First-principles data

Formula	Space group	System	Functional	Remark	Result
magnesium scandium sulfide thiospinel	-	-	r2SCAN	-	rate of change of the band gap with pressure -15.6 meV/GPa; calculated ∂Eg/∂(ln V) 1.18 eV; calculated dE_g^dir/d ln V 1.18 eV; bulk modulus of elasticity 75.7 GPa
AlZr₄N₃	P6₃/mmc	-	r2SCAN	-	σ_abs/V for a small spherical nanoparticle in water at λ = 400–700 nm 20 μm²/μm³; σ_abs/V for a small spherical nanoparticle in water at λ = 700–1350 nm 3.9 μm²/μm³
Ti₆VSb₂	P-62m	-	r2SCAN	-	shear modulus G 45.5 GPa; Young's modulus of elasticity 120 GPa; Poisson's ratio (μ) 0.32; mass density 5.97 g/cm3; bulk modulus of elasticity 113 GPa; A^U 0.86
KMgMnCl₅	C2/c	-	r²SCAN+U+rVV10	-	Neel temperature 1.6 K; magnetic ordering temperature in the mean-field approximation 2.4 K; Curie–Weiss temperature -2.8 K; spin-wave bandwidth 0.27 meV; maximum magnon velocity 0.18 km/s; slowest magnon speed 0.07 km/s
Ca₃TbAu₂As₄	R-3m	-	r2SCAN	-	formation energy from the elements -1.20 eV/atom
Zn₂Fe(PO₄)₂·4H₂O	P2₁/c	-	r²SCAN+U	-	E_VBM − E_VBM(opposite spin) 1.30 eV; spin splitting between the conduction band edges 0.07 eV
film of hexagonal InN(11-20) on tetragonal CuInS₂(101)	-	-	r²SCAN+rVV10 with HSE06 band edges	-	valence band discontinuity ΔEv (positive if higher in InN) -0.492 eV; conduction band discontinuity ΔEc (positive if higher in InN) -0.996 eV
zircon-type GdVO₄(100) with a hexagonal MoTe₂(0001) overlayer	-	-	r²SCAN+rVV10	-	ideal work of separation (W_sep) 0.391 J/m^2; minimum distance across the interface d_min 3.10 Å; interface dipole -0.129 eV
P63mc GaN(10-10) on I4/mmm Ba2ZrS4(001)	-	-	r²SCAN+rVV10	-	ideal work of separation (W_sep) 1.41 J/m^2; minimum distance across the interface d_min 2.41 Å; interface dipole 1.77 eV
Ti5VC4	C2/m	(11-2) surface	r2SCAN	-	E_surf 1.83 J/m^2
ordered Cd₀.₂₅Zn₀.₇₅O	P3m1	-	r2SCAN	without LO-TO splitting	top zone-centre optical mode 578 1/cm
Co₄InGe₆	I-42m	-	r2SCAN	-	reflectance trough wavelength 730 nm; reflectance at the dip minimum 44 %